* Y$_2$Ir$_5$GaB$_2$ [No. 127]: r2SCAN principal EFG component V$_{zz}$ at the Y site 6.11 ×10²¹ V/m², Y quadrupolar asymmetry parameter η$_Q$ 0.83, principal EFG component V$_{zz}$ at the Ga site 5.17 ×10²¹ V/m², Ga quadrupolar asymmetry parameter η$_Q$ 0.00, absolute value of the nuclear quadrupole coupling constant of gallium 21.4 MHz, highest zero-field quadrupole resonance frequency of the Ga nuclei 10.7 MHz
* BaEu(OH)2Cl2 [P3m1]: r2SCAN energy above hull (E$_{hull}$) 38 meV/atom, energy of cohesion 4.44 eV per atom, density 4.10 g cm⁻³
* Gd2YO3ClF2 [P-3m1], (0001) surface: r2SCAN+rVV10 γ$_{surf}$ 0.16 J/m2
* Ti$_2$NbPd(110) slab [No. 123], 9.0 Å thick film: PET-OMat-S (machine-learned potential) γ$_{surf}$ 1.74 J/m2
* LiYHfS$_4$ [No. 74]: r2SCAN atomisation energy per atom including spin-orbit effects 5.33 eV per atom
* thallium(I) orthovanadate (Tl$_3$VO$_4$) [No. 44]: r2SCAN principal EFG component V$_{zz}$ at the V site 1.40 ×10²¹ V/m², V quadrupolar asymmetry parameter η$_Q$ 0.11, absolute value of the nuclear quadrupole coupling constant of vanadium 1.76 MHz, highest zero-field quadrupole resonance frequency of the V nuclei 0.377 MHz
* Ba$_3$Au$_4$As$_4$ [No. 12]: HSE06 calculated band gap 0.00 eV
* Cs$_4$SiTe$_4$(310) slab [No. 215]: r2SCAN+rVV10 γ$_{surf}$ 0.14 J/m2